Computed values

## La2Co2Zn2C (C2/m)
r²SCAN results
remark: The state that began with all its spins parallel has lost its moments, and lies 21 meV per spin above this order in r2SCAN, which is far less than parallel spins do in the model. So its spins don't follow the model, and none of these values can be relied on
mean Co spin magnetic moment including the spin polarization it induces: 0.54 μB

## Ba2LaReO6 (Fm-3m)
r²SCAN results
mean Re spin magnetic moment including the spin polarization it induces: 1.98 μB

## monoclinic Ca2CuRuO6 (P21/c)
r²SCAN results
mean Cu spin magnetic moment including the spin polarization it induces: 1.47 μB
mean Ru spin magnetic moment including the spin polarization it induces: 2.45 μB

## orthorhombic Nd2Co2Al (Immm)
r²SCAN results
mean Co spin magnetic moment including the spin polarization it induces: 1.17 μB

## monoclinic TlAg2CaF8 (P2/m)
r²SCAN results
mean Ag spin magnetic moment including the spin polarization it induces: 0.50 μB

## trigonal NiSbAsO6 (P-31c)
r2SCAN+U results
mean Ni spin magnetic moment including the spin polarization it induces: 2 μB

## monoclinic Cs2TaI4Br2 (C2/m)
r2SCAN+rVV10 results
mean Ta spin magnetic moment including the spin polarization it induces: 1 μB

## monoclinic Sr2CoMoO6 (C2/m)
r2SCAN+U results
mean Co spin magnetic moment including the spin polarization it induces: 3 μB

## rhombohedral LiBa3OsO6 (R-3c)
r²SCAN results
mean Os spin magnetic moment including the spin polarization it induces: 2.91 μB

## hexagonal Ti2NbZn6 (P6/mmm)
r²SCAN results
mean Ti spin magnetic moment including the spin polarization it induces: 0.53 μB